crystal & space group & method & formation enthalpy [eV per atom] \\
\hline
Tm5Ir4Si10 & P4/mbm & DFT (r2SCAN) & -0.96 \\